First-principles data

MACE-MPA-0+D3(BJ) (machine-learned potential) run on Be₃Zn₂Se₅ (R3m) finished: elastic constant C44 = 29.17 GPa, Poisson's ratio (Hill average) = 0.306, longitudinal speed of sound in a polycrystal = 5.066 km/s, transverse speed of sound in a polycrystal = 2.680 km/s, elastic Debye temperature = 332.7 K
r2SCAN meta-GGA run on TiFeAs (P-62m) (remark: doubtful: the cells may be in different spin or electronic states, so their differences needn't come from the stated change) finished: elastic constant C44 = 108.6 GPa
PET-MAD-S 1.6 (machine-learned potential) run on Cd7Se3Te4 (R3m) finished: elastic constant C44 = 10.95 GPa, Poisson's ratio (Hill average) = 0.355, longitudinal speed of sound in a polycrystal = 3.230 km/s, transverse speed of sound in a polycrystal = 1.531 km/s, elastic Debye temperature = 160.8 K
CAM-B3LYP run on BaSr₂CoSi₂O₈ (P-3m1) (remark: doubtful: the result may have an error that comes from the set-up or the analysis) finished: elastic constant C44 = 58.17 GPa
MACE-MPA-0 (machine-learned potential) run on Ni2CuAl3 (P3m1) finished: elastic constant C44 = 48.51 GPa, Poisson's ratio (Hill average) = 0.333, longitudinal speed of sound in a polycrystal = 5.734 km/s, transverse speed of sound in a polycrystal = 2.869 km/s, elastic Debye temperature = 406.2 K
r2SCAN meta-GGA run on Cu₃Al (Pm-3m), at the lattice parameters of Ni₃Al finished: elastic constant C44 = 141.5 GPa, Poisson's ratio (Hill average) = 0.362
MACE-MPA-0 (machine-learned potential) run on MnSn₄Se₅ (I4) finished: elastic constant C44 = 6.91 GPa, highest zone-centre vibration of the computed cell = 141.0 cm⁻¹, Poisson's ratio (Hill average) = 0.336, longitudinal speed of sound in a polycrystal = 3.265 km/s, transverse speed of sound in a polycrystal = 1.623 km/s, elastic Debye temperature = 182.3 K
PET-OMat-S (machine-learned potential) run on BaZn₂Sb₂ (P4/nmm) finished: elastic constant C44 = 17.28 GPa, Poisson's ratio (Hill average) = 0.360, longitudinal speed of sound in a polycrystal = 3.147 km/s, transverse speed of sound in a polycrystal = 1.470 km/s, elastic Debye temperature = 163.4 K
PET-OMat-S (machine-learned potential) run on MgGe₂ (R-3m) finished: elastic constant C44 = 24.57 GPa, Poisson's ratio (Hill average) = 0.256, longitudinal speed of sound in a polycrystal = 4.396 km/s, transverse speed of sound in a polycrystal = 2.518 km/s, elastic Debye temperature = 300.0 K
DFT (PBEsol) run on RuCuF₆ (P-31c) finished: elastic constant C44 = 18.65 GPa, largest spin moment on one atom = 1.447 μB, Poisson's ratio (Hill average) = 0.273, longitudinal speed of sound in a polycrystal = 3.685 km/s, transverse speed of sound in a polycrystal = 2.059 km/s, elastic Debye temperature = 296.6 K
PET-OMat-S (machine-learned potential) run on In₈NP₇ (P-4m2) finished: elastic constant C44 = 43.73 GPa, Poisson's ratio (Hill average) = 0.278, Vickers hardness (empirical estimate) = 4.912 GPa, longitudinal speed of sound in a polycrystal = 4.698 km/s, transverse speed of sound in a polycrystal = 2.606 km/s, elastic Debye temperature = 295.9 K
PET-OMat-S (machine-learned potential) run on Ag2LaInSi (I4mm) finished: elastic constant C44 = 45.14 GPa, Poisson's ratio (Hill average) = 0.303, longitudinal speed of sound in a polycrystal = 4.003 km/s, transverse speed of sound in a polycrystal = 2.129 km/s, elastic Debye temperature = 251.1 K